Simulation summary

r2SCAN run on rhombohedral SrNiCuZn (R3m, no. 160) finished: shortest Ni–Zn bond length = 2.43 Å, shortest Cu–Zn bond length = 2.45 Å, shortest Sr–Ni bond length = 2.93 Å
r2SCAN run on byströmite (magnesium antimonate) finished: centre wavenumber of the strongest Raman band = 530 cm^-1, percentage of the total Raman spectral area in the strongest line = 46, Raman efficiency dS/dΩ of the most intense line = 180 ×10⁻⁹ per cm per sr, combined scattering efficiency of all Raman-active modes = 400 ×10⁻⁹ per cm per sr, Tr(ε_∞)/3 = 3.82
r2SCAN run on tetragonal ZrTi₂Nb (P4/mmm, no. 123) finished: reflectance at a wavelength of 450 nm = 50 %, reflectance at a wavelength of 550 nm = 50 %, reflectance at a wavelength of 633 nm = 53 %, reflectance at a wavelength of 650 nm = 55 %
r²SCAN's bands fitted to HSE06's (with spin-orbit coupling) run on rhombohedral Zn₂TeSe (R3m, no. 160) finished: input bandgap (HSE06+SOC) = 1.22 eV
GAM run on tetragonal VRh₂Ni (P4/mmm, no. 123) finished: E_form = -0.26 eV atom⁻¹
r²SCAN with HSE06 band edges run on tetragonal KNaLaNbO₅ (P4/nmm, no. 129), Ba(K) defect, in the growth that favours it most (remark: further charges may be stable) finished: defect formation energy of the +1 charge state for E_F at the valence band edge = -3.59 eV
r2SCAN run on hexagonal Ba₃Al₅ (P6₃/mmc, no. 194) finished: Drude plasma frequency = 2.38 eV, √⟨v_F²⟩ = 3.70 ×10⁵ m/s, product of resistivity and mean free path = 35.8 ×10⁻¹⁶ Ω m², min. plasma freq. = 2.18 eV, highest plasma frequency ω_p in any direction = 2.74 eV, resistivity–mean free path product along the best axis = 27.8 ×10⁻¹⁶ Ω m²
MACE-MPA-0 (machine-learned potential) run on double perovskite Ba₂ScNbO₆ finished: V/N = 14.4 Å^3/atom
r2SCAN run on rhombohedral calcium iridate (CaIrO₃) (R3̄, no. 148) finished: V_zz(Ca) = 0.85 ×10²¹ V/m², electric field gradient asymmetry η at the calcium nucleus = 0.00, magnitude of e²qQ/h at the Ca site = 0.841 MHz, position of the highest-frequency peak in the calcium NQR spectrum = 0.180 MHz, V_zz(O) = -7.63 ×10²¹ V/m², electric field gradient asymmetry η at the oxygen nucleus = 0.90
r²SCAN+rVV10 run on Sr2AuBi (Fm-3m) finished: ΔE_hull = 39 meV per atom, cohesive energy per atom = 3.53 eV atom⁻¹, density ρ = 7.80 g/cc, spin-orbit-corrected formation energy per atom = -0.946 eV atom⁻¹
r²SCAN+U run on monoclinic trititanium pentoxide (Ti₃O₅) (C2/m, no. 12), at 300 K finished: median velocity of phonons carrying heat along the best-conducting direction = 3.2 km s⁻¹, median lifetime of heat-carrying phonons along the direction of highest thermal conductivity = 3.8 ps
r²SCAN, from the optical spectrum run on tetragonal HoNi₂Si₃ (I4/mmm, no. 139) finished: ω_p,intra = 4.01 eV
r2SCAN run on cubic Nb₆FeAl (Pm3̄, no. 200) finished: shear modulus = 80.8 GPa, Young's modulus = 209 GPa, Poisson ratio = 0.29, density ρ = 7.83 g/cc, bulk modulus B = 170 GPa, universal anisotropy index (5G_V/G_R + K_V/K_R − 6) = 0.44
r²SCAN+rVV10 run on monoclinic CsAgHfS₃ (P2₁/m, no. 11) finished: V_zz(Hf) = -12.5 ×10²¹ V/m², electric field gradient asymmetry η at the hafnium nucleus = 0.72, magnitude of e²qQ/h at the Hf site = 1015 MHz, position of the highest-frequency peak in the hafnium NQR spectrum = 206 MHz
HSE06 run on triclinic FeSb₄O₁₂ (P1, no. 1) finished: maximum absolute site-projected moment within Fe spheres = 3.97 Bohr magnetons, maximum absolute site-projected moment within O spheres = 0.81 Bohr magnetons
r2SCAN run on Ba3Y2O5Br2 (I4/mmm) finished: ΔE(VB1–VB2) = 0.00 eV
r2SCAN run on rhombohedral Rb₄YAc₃O₈ (R3̄m, no. 166) finished: average net Bader charge per Rb atom = 0.80 e, average net Bader charge per Y atom = 2.19 e, average net Bader charge per Ac atom = 2.16 e, average net Bader charge per O atom = -1.49 e
r²SCAN+U+rVV10 run on monoclinic Rb₂KMnCl₆ (P2₁/c, no. 14) finished: calculated minimum direct energy gap = 0.64 eV
r2SCAN run on La8PdPt5 (I-4) finished: V/N = 27.4 Å^3/atom
r2SCAN run on orthorhombic Sr₂Zn₃Ga₅ (Ibam, no. 72) finished: hyperbolic window width = 0.00 eV, mean imaginary part of the interband dielectric function from 800 to 2500 nm = 24
r2SCAN run on trigonal Au₆GeBi₂ (P3̄m1, no. 164) finished: density of states at the Fermi level with spin-orbit coupling = 0.41 per eV per atom
r²SCAN+rVV10 run on rhombohedral Pb₂In₃SbS₈ (R3m, no. 160) finished: V/N = 26.9 Å^3/atom
r2SCAN run on trigonal Pd₂Fe₇ (P3̄1m, no. 162), on the lattice of Co2Fe7 finished: net magnetization = 2.08 μB/atom
r2SCAN run on Ba3GaAlSi2 (Imm2) finished: worst-axis resistivity scaling figure of merit ρ_0 × λ = 389 ×10⁻¹⁶ Ω m²
r2SCAN run on τ-manganese aluminum (P4/mmm, no. 123) finished: inverse absorption coefficient α⁻¹ at 30.4 nm from time-dependent density functional theory = 43.1 nm, inverse absorption coefficient α⁻¹ at 58.4 nm from time-dependent density functional theory = 21.7 nm, TDDFT reflectance at 30.4 nm = 0.19 %, TDDFT reflectance at 58.4 nm = 7 %
r2SCAN run on Ca2La4Ni3N6 (I4/mmm) finished: E_form = -1.10 eV atom⁻¹
r²SCAN with HSE06 band edges run on trigonal BiSnSbO₆ (P312, no. 149), Nb(Sn) defect (remark: further charges may be stable) finished: zero-phonon line for hole capture in charge state 0 = 2.48 eV, E_rel (h⁺ capture at q = 0) = 0.80 eV, average phonon energy for hole capture in charge state 0 = 68 meV, lower bound on the electron–phonon coupling strength (Huang–Rhys S) for hole capture at defect charge 0 = 11.7, emission peak energy for radiative hole capture in charge state 0 = 1.69 eV
PBEsol run on orthorhombic CaPdNi (Imma, no. 74) finished: DOS within ~0.2 eV of E_F = 0.751 states/eV per atom, Hill shear modulus = 46.65 GPa, Hill Young's modulus E_H = 122.3 GPa, Hill-averaged Poisson ratio = 0.310, longitudinal wave velocity of the polycrystalline aggregate = 4.967 km s⁻¹, transverse acoustic velocity v_T in polycrystalline form = 2.605 km s⁻¹
HSE06 + SOC run on cubic Ba₂HfZrS₆ (Fm3̄m, no. 225), free carriers (electrons) finished: Seebeck coefficient S at T = 300 K and doping concentration 1e+18 cm⁻³ = -456 μV K⁻¹, Seebeck coefficient S at T = 300 K and doping concentration 1e+19 cm⁻³ = -266 μV K⁻¹, Seebeck coefficient S at T = 300 K and doping concentration 1e+20 cm⁻³ = -118 μV K⁻¹, Seebeck coefficient S at T = 300 K and doping concentration 1e+21 cm⁻³ = -35 μV K⁻¹
r²SCAN+rVV10 run on Sn4Se3S (Pmn21) finished: number of 5s electrons per tin atom in filled states = 1.9, barycentre of the filled part of the Sn 5s band referenced to the valence band edge E_v = -6.09 eV, number of 5p electrons per tin atom in filled states = 1.7, number of 4p electrons per selenium atom in filled states = 4.5, barycentre of the filled part of the Se 4p band referenced to the valence band edge E_v = -3.36 eV, number of 3p electrons per sulfur atom in filled states = 4.6
r2SCAN run on BaTiP2S8 (P-3) finished: effective mass of electrons in the (001) plane = 2.2 m₀, conduction-band effective mass along c = 6.2 m₀
r²SCAN+rVV10 run on C11H9ClN4O4 (P-1) finished: ΔE_hull = 339 meV per atom, cohesive energy per atom = 4.97 eV atom⁻¹, density ρ = 1.69 g/cc